Ru₅Mo [P3̄m1]; GGA-PBEsol; unit cell volume: 163.8 Å³; number of formula units Z: 2
Sr₂NiNbO₆ [I4/m]; r²SCAN; unit-cell volume (Z = 2): 239.6 Å³; volume per atom: 11.98 Å³
Ba2LaTaO6 [P4/mmm]; LAK; unit cell volume (Z = 1): 171.3 Å³
La₃NbO₇ [Cmcm]; r²SCAN; volume of the conventional unit cell: 658.7 Å³; number of atoms in the cell: 44
cubic Ag₂WO₄; r²SCAN; volume of the unit cell: 815.9 Å³; number of formula units Z: 8
MoP₂S₂ [P3̄m1]; r²SCAN+rVV10; cell volume V: 192.9 Å³; number of formula units Z: 2
Pd; LAK; cell volume (4 atoms): 65.20 Å³
Au₂Ag₂Sn [C2/c]; GGA-PBEsol; unit cell volume (Z = 4): 359.3 Å³